Within rev-vdW-DF2, GeSiCSn (space group R3m) is found to have a volume of the conventional unit cell (hexagonal axes, 24 atoms) of 440.6 Å³.

Cu2NiO4 (space group P-1, triclinic) was studied in r2SCAN+U, where its conventional cell volume (Z = 1) equals 71.75 Å³.